{"formula": "LuHfNbO₆", "sg": "No. 15", "xc": "r²SCANh", "formation energy per atom [eV atom⁻¹]": -3.55}
{"formula": "2H-aluminum nitride", "case": "+2% uniaxial strain along [11-20]", "xc": "HSE06 hybrid DFT", "computed band gap [eV]": 5.38, "experiment": "unstrained AlN (wurtzite, P63mc): band gap 6.28 eV (300 K)"}
{"formula": "KBa₂NPo", "sg": "No. 26", "xc": "HSE06 hybrid DFT", "computed band gap [eV]": 0.91}
{"formula": "lead iron tantalate", "sg": "No. 38", "xc": "r²SCAN+U", "theoretical density [g cm⁻³]": 9.51, "ΔE vs. competing phases [meV atom⁻¹]": 22}
{"formula": "wurtzite gallium nitride", "sg": "No. 186", "case": "-2.25% biaxial strain in the (0001) plane", "xc": "GFN1-xTB (tight binding)", "strain-induced change in total energy [meV atom⁻¹]": 9.209, "average in-plane normal stress (+ tensile, − compressive) [GPa]": -5.228}
{"formula": "Sr₁₁Re₄O₂₄", "sg": "No. 88", "xc": "r2SCAN meta-GGA", "computed band gap [eV]": 0.07}
{"formula": "CsCl-type PdCu(210) surface", "xc": "r2SCAN meta-GGA", "work function [eV]": 4.80}
{"formula": "LaYAu", "sg": "No. 62", "xc": "PBEsol, Reuss's bound at 300 K", "Reuss-averaged bulk modulus at 300 K (PBEsol) [GPa]": 55}
{"formula": "NaMnFeO3", "sg": "C222", "xc": "r²SCAN+U", "formation energy per atom [eV atom⁻¹]": -1.81}
{"formula": "Cu₂CdO₄", "sg": "No. 227", "xc": "r2SCAN meta-GGA", "largest local moment [Bohr magnetons]": 1.01, "μ_0M_s [T]": 0.59}
{"formula": "cubic barium ruthenate", "xc": "a test of r²SCAN+rVV10's magnetic order (no splitting calculated)", "mean altermagnetic spin-splitting energy calculated with the HSE06 hybrid functional [eV]": 0.000}
{"formula": "ZnCdTe2", "sg": "R3m", "xc": "DFT (PBEsol)", "total-energy difference E − E_P-4m2 [meV atom⁻¹]": 7.56}
{"formula": "CeZnF₆", "sg": "No. 148", "xc": "r²SCAN+U", "theoretical density [g cm⁻³]": 4.28, "ΔE vs. competing phases [meV atom⁻¹]": 40}
{"formula": "aluminum vanadate", "sg": "No. 63", "case": "no spin", "xc": "r2SCAN meta-GGA", "formation energy per atom [eV atom⁻¹]": -2.84}
{"formula": "Na3BSe2S", "sg": "Cc", "xc": "DFT (PBEsol)", "remark": "doubtful", "harmonic mean of the directional hole effective masses [m₀]": 1.735}
{"formula": "Th₆Pd₅Ag₃", "sg": "No. 146", "xc": "r2SCAN meta-GGA", "formation energy per atom [eV atom⁻¹]": -0.53}
{"formula": "NiCu2In", "sg": "F-43m", "xc": "DFT (PBEsol)", "directionally averaged resistivity–mean free path product [10⁻¹⁶ Ω m²]": 7.123}
{"formula": "ThZrCl₈", "sg": "No. 5", "xc": "r²SCAN+rVV10", "computed smallest direct band-gap energy E_g,dir [eV]": 3.17}
{"formula": "Cs₂LiAgPo₂", "sg": "No. 51", "xc": "r²SCAN+rVV10", "K_0 [GPa]": 20}
{"formula": "TiTaW₂", "sg": "No. 99", "xc": "DFT (PBEsol)", "lowest optical phonon frequency at Γ (imaginary shown as negative) [cm⁻¹]": 110.8, "phonon resistivity ρ_ph perpendicular to c at T = 300 K [μΩ cm]": 15.50, "phonon resistivity ρ_ph parallel to c at T = 300 K [μΩ cm]": 21.53, "λ_ep": 0.748, "electron mean free path (EMFP) at 300 K [nm]": 4.023}
{"formula": "cadmium sulfide", "sg": "No. 186", "xc": "BLYP", "CBM effective mass [m₀]": 0.12, "experiment": "CdS (wurtzite, zincblende): electron mass 0.21 m_e (300 K)"}
{"formula": "K2CoVF6", "sg": "Fm-3m", "xc": "r²SCAN+U", "total magnetic moment per atom [μ_B/atom]": 0.60}
{"formula": "wurtzite boron phosphide", "xc": "vdW-DF-cx", "lowest optical phonon frequency at Γ (imaginary shown as negative) [cm⁻¹]": 207.2}
{"formula": "AcMnO3", "sg": "Imma", "xc": "r²SCAN+U", "theoretical density [g cm⁻³]": 8.70, "ΔE vs. competing phases [meV atom⁻¹]": -68, "D(E_F) [per eV per atom]": 0.09}